DFT results

When HfIr3 in Pm-3m is calculated with PBEsol, the linear CTE α_avg (300 K) is 6.496 ×10⁻⁶ K⁻¹, the mean Gruneisen parameter ⟨γ⟩ (300 K) is 2.249, the isobaric heat capacity Cp at T = 300 K is 99.08 J/(mol K) and the entropy (298.15 K) is 143.96 J/(mol K). When PdAl in R-3m is calculated with PET-OMAD-S (machine-learned potential), the linear CTE α_avg (300 K) is 14.47 ×10⁻⁶ K⁻¹, the mean Gruneisen parameter ⟨γ⟩ (300 K) is 2.441, the isobaric heat capacity Cp at T = 300 K is 47.76 J/(mol K) and the entropy (298.15 K) is 65.94 J/(mol K). When In4BiN3 in P-43m is calculated with PBEsol, the linear CTE α_avg (300 K) is 5.585 ×10⁻⁶ K⁻¹, the mean Gruneisen parameter ⟨γ⟩ (300 K) is 0.794, the isobaric heat capacity Cp at T = 300 K is 180.40 J/(mol K) and the entropy (298.15 K) is 267.92 J/(mol K). When Co3RhSi8 in Pm-3m is calculated with PBEsol, the linear CTE α_avg (300 K) is 8.233 ×10⁻⁶ K⁻¹, the mean Gruneisen parameter ⟨γ⟩ (300 K) is 1.742, the isobaric heat capacity Cp at T = 300 K is 261.6 J/(mol K) and the entropy (298.15 K) is 261.6 J/(mol K). We ran PBEsol on Ba2SrSi6 in R-3 and found that its linear CTE α_avg (300 K) is 10.91 ×10⁻⁶ K⁻¹, its mean Gruneisen parameter ⟨γ⟩ (300 K) is 1.159, its isobaric heat capacity Cp at T = 300 K is 207.99 J/(mol K) and its entropy (298.15 K) is 275.76 J/(mol K). When lithium hydride (LiH) in Fm-3m is calculated with PET-OMAD-S (machine-learned potential) (remark: doubtful), the linear CTE α_avg (300 K) is 10.61 ×10⁻⁶ K⁻¹, the mean Gruneisen parameter ⟨γ⟩ (300 K) is 0.426, the isobaric heat capacity Cp at T = 300 K is 27.56 J/(mol K) and the entropy (298.15 K) is 18.376 J/(mol K). Experiment gives LiH (Fm-3m) a linear thermal expansion coefficient of 35.2 10⁻⁶/K (298 K), a heat capacity of 29 J/(mol K) (298 K) and a standard entropy of 20.01 J/(mol K) (298 K). When Al3GaN4 in P-43m is calculated with PBEsol, the linear CTE α_avg (300 K) is 3.241 ×10⁻⁶ K⁻¹, the mean Gruneisen parameter ⟨γ⟩ (300 K) is 0.784, the isobaric heat capacity Cp at T = 300 K is 127.36 J/(mol K) and the entropy (298.15 K) is 94.72 J/(mol K). We ran PET-OMAD-S (machine-learned potential) on D1a WNi4 and found that its linear CTE α_avg (300 K) is 9.416 ×10⁻⁶ K⁻¹, its mean Gruneisen parameter ⟨γ⟩ (300 K) is 1.992, its isobaric heat capacity Cp at T = 300 K is 117.60 J/(mol K) and its entropy (298.15 K) is 144.55 J/(mol K). As measured, it has a heat capacity of 29 cal/(mol K) (298 K).